Simulation summary

| Crystal | Space group | Functional | Photon energy at which transitions between bands give an ε2 of 1 for the best-conducting or the mean polarisation [eV] | Energy of the lowest plasmon for the best-conducting or the mean polarisation [eV] |
|---|---|---|---|---|
| Ba$_{4}$Bi$_{3}$TeO$_{12}$ | R$\bar{3}$, #148 | r2SCAN+rVV10, for the best-conducting or the mean polarisation | 0.93 | 0.64 |